Calculated properties

According to HSE06 (33% exact exchange in cubic BN) defect energies in mass action, cubic BN, doped with 10^18.75 cm⁻³ Be, grown at 1700 °C with anion share 1 has a common logarithm of the number of holes per cubic centimeter of 17.45, a log10 of the number of compensating elementary charges per cm³ of 13.68 and a supersaturation Δμ of 0.0643 eV. According to VASP (PBEsol with hybrid band edges), SnS grown at 300 °C (anion share 1) with Na at a doping level of 10^19.7 cm⁻³ has a common logarithm of the number of holes per cubic centimeter of 19.70, an acceptor energy level of 0.00140 eV, a log10 of the number of compensating elementary charges per cm³ of 13.05 and a supersaturation Δμ of -0.00125 eV. At the HSE06 defect energies with mass action level, WS2-based alloy (MoS2 fraction: 20%, dopant: Nb, doping level: 10^20.6/cm³, growth temp.: 1000 °C, anion share: 0.8) shows a common logarithm of the number of holes per cubic centimeter of 20.60 and a supersaturation Δμ of 0.0156 eV. At the VASP (PBEsol with hybrid band edges) level, GaAs with 30% AlAs, doped with 10^18.5 cm⁻³ Zn, grown at 850 °C with anion share 0.6 and 10^−1 bar of hydrogen, annealed at 400 °C shows a common logarithm of the number of holes per cubic centimeter of 18.28, a log10 of the number of compensating elementary charges per cm³ of 15.46, a log10 concentration at the solubility limit (at./cm³) of 19.90 and a supersaturation Δμ of -0.592 eV. At the VASP (PBEsol) level, GaSe grown at 900 °C (anion share 0.75) with Mg at a doping level of 10^18 cm⁻³ shows a common logarithm of the number of holes per cubic centimeter of 17.53, an acceptor energy level of 0.0670 eV and a log10 of the number of compensating elementary charges per cm³ of 17.61. At the VASP (PBEsol) level, Si_(1−x)Ge_x (x = 30%) doped with 10^19.6 cm⁻³ Ga and grown at 900 °C shows a common logarithm of the number of holes per cubic centimeter of 19.60, an acceptor energy level of 0.0277 eV, a log10 concentration at the solubility limit (at./cm³) of 20.42 and a supersaturation Δμ of -0.282 eV. At the DFT code (r²SCAN) level, GaSb, doped with 10^19.26 cm⁻³ Zn, grown at 415 °C with anion share 0.55 and 10^−4 bar of hydrogen, annealed at 350 °C shows a common logarithm of the number of holes per cubic centimeter of 19.26, a log10 concentration at the solubility limit (at./cm³) of 20.56 and a supersaturation Δμ of -0.585 eV. At the DFT code (r²SCAN) level, MoS2, doped with 10^20.51 cm⁻³ Nb, grown at 1100 °C with anion share 0.8 shows a common logarithm of the number of holes per cubic centimeter of 20.51, an acceptor energy level of 0.0980 eV and a supersaturation Δμ of -0.274 eV. According to our DFT code (r²SCAN), SnSe grown at 283 °C (anion share 1) with Li at a doping level of 10^19.62 cm⁻³ has a common logarithm of the number of holes per cubic centimeter of 19.64, a log10 concentration at the solubility limit (at./cm³) of 19.44 and a supersaturation Δμ of 0.0396 eV. At the HSE (25% exact exchange in Si, 33% in Ge) defect energies in mass action level, silicon (dopant: gallium, concentration: 10^18.9 atoms/cm³, growth temperature: 1000 °C) shows a common logarithm of the number of holes per cubic centimeter of 18.70. According to VASP (PBEsol), BP doped to 10^18.5 cm⁻³ with silicon, grown at 1000 °C in 10^−1 bar of hydrogen with the anion chemical potential a fraction 0 of the way from the anion-poor to the anion-rich limit, and subsequently annealed at 600 °C has a common logarithm of the number of holes per cubic centimeter of 18.26, a log10 of the number of compensating elementary charges per cm³ of 14.49 and a supersaturation Δμ of -0.374 eV. According to HSE (33% exact exchange) defect energies in mass action, GaSb–GaAs alloy (10% GaAs) doped with Zn to 10^18.85 cm⁻³, grown at 400 °C, anion share 0.7 and a hydrogen partial pressure of 10^−1 bar, with a post-growth anneal at 400 °C has a common logarithm of the number of holes per cubic centimeter of 18.85 and a supersaturation Δμ of -0.472 eV. According to VASP (PBEsol with hybrid band edges), CuGaSe2:Na ([Na] = 10^18.5 cm⁻³, growth temperature 600 °C, anion share 0.8, Cu share 1) has a common logarithm of the number of holes per cubic centimeter of 17.56, a log10 of the number of compensating elementary charges per cm³ of 18.38 and a supersaturation Δμ of 0.0196 eV. At the VASP (PBEsol with hybrid band edges) level, ZnTe, doped with 10^20.7 cm⁻³ Na, grown at 1000 °C with anion share 1 and 10^−1 bar of hydrogen, annealed at 500 °C shows a common logarithm of the number of holes per cubic centimeter of 18.29 and an acceptor energy level of 0.0447 eV. At the DFT code (r²SCAN) level, Cu2O grown at 625 °C (anion share 1) with Mg at a doping level of 10^17.7 cm⁻³ shows a common logarithm of the number of holes per cubic centimeter of 19.20 and an acceptor energy level of 0.145 eV. According to VASP (PBEsol with hybrid band edges), ZnTe, doped with 10^20.7 cm⁻³ P, grown at 1000 °C with anion share 1 has a common logarithm of the number of holes per cubic centimeter of 19.79, a log10 of the number of compensating elementary charges per cm³ of 20.34, a log10 concentration at the solubility limit (at./cm³) of 18.68 and a supersaturation Δμ of 0.758 eV.